DFT results

formula; symmetry; functional; n type limit below conduction band [eV]
Pb2SmAl3O8; Pn-3m; r²SCAN with HSE06 band edges; 0.92
InBi3O6; #148; r²SCAN with HSE06 band edges; 1.11